{"formula": "PdPtCo2", "sg": "Pmmm", "xc": "r²SCAN", "unit cell volume (Z = 1) [Å³]": 52.98, "volume per atom [Å³]": 13.25}
{"formula": "PtTiCa2O6", "sg": "C2/m", "xc": "MACE-MPA-0+D3(BJ) (machine-learned potential)", "cell volume V (Z = 2) [Å³]": 225.7, "volume per atom [Å³]": 11.29}
{"formula": "SnAlV6", "sg": "Pm-3", "xc": "HISS", "volume of the conventional unit cell [Å³]": 111.2, "number of atoms in the cell": 8}
{"formula": "LaYGaSi", "sg": "F-43m", "xc": "GGA-PBEsol", "volume of the unit cell [Å³]": 370.8, "number of atoms in the cell": 16}
{"formula": "chalcopyrite lithium indium diselenide", "xc": "PET-OMAD-S (machine-learned potential)", "unit-cell volume (Z = 4) [Å³]": 413.3}
{"formula": "fluorite-type lutetium dihydride", "sg": "Fm-3m", "xc": "PBE0", "conventional cell volume (12 atoms) [Å³]": 126.8}
{"formula": "Nb8TeS3", "sg": "I4mm", "xc": "r²SCAN+D3(BJ)", "unit cell volume (24 atoms) [Å³]": 445.9}
{"formula": "MnW4B4", "sg": "Immm", "xc": "r²SCAN", "unit cell volume [Å³]": 191.0, "number of formula units Z": 2}
{"formula": "In8Co", "sg": "P-62m", "xc": "r²SCAN", "unit-cell volume [Å³]": 211.1, "number of formula units Z": 1}
{"formula": "TiGeSi2O8", "sg": "C2", "xc": "r²SCAN", "unit cell volume (Z = 2) [Å³]": 379.5}
{"formula": "PbPdMg5", "sg": "P4/mmm", "xc": "r²SCAN", "unit cell volume (7 atoms) [Å³]": 151.4}
{"formula": "PtCoF4", "sg": "Cmmm", "xc": "GGA-PBE", "volume of the unit cell (Z = 2) [Å³]": 163.6, "volume per atom [Å³]": 13.63}
{"formula": "CoZn", "sg": "P4/mmm", "xc": "r²SCAN", "volume of the unit cell [Å³]": 24.10, "number of formula units Z": 1, "volume per atom [Å³]": 12.05}
{"formula": "cubic zirconia", "xc": "GGA-PBEsol", "unit cell volume [Å³]": 129.6, "number of formula units Z": 4, "volume per atom [Å³]": 10.80}
{"formula": "InAgZr", "sg": "Cmcm", "xc": "GGA-PBEsol", "volume of the unit cell [Å³]": 237.6, "number of formula units Z": 4}
{"formula": "zinc-blende gallium antimonide", "sg": "F-43m", "xc": "GGA-PBEsol", "volume of the conventional unit cell [Å³]": 227.9, "number of atoms in the cell": 8}